Calculated properties

With r2SCAN+rVV10, we obtain for SbTe [Fm-3m] a solar absorptance of a flat surface of 7 % and a quasi-static Q_LSPR (−ε1/ε2) at 800 nm of 7.71.

Calculations on CaPdCd2 [Cmcm, No. 63] with r2SCAN yield a solar absorptance of a flat surface of 30 %, a quasi-static Q_LSPR (−ε1/ε2) at 633 nm of 1.25, a reflectivity R(λ = 633 nm) of 75 %, a T_vis (daylight, 10 nm thick film) of 41 %, a ΔR between polarizations at 633 nm of 15 points and a mean imaginary relative permittivity ε″ due to interband transitions in the 800–2500 nm range of 36.8.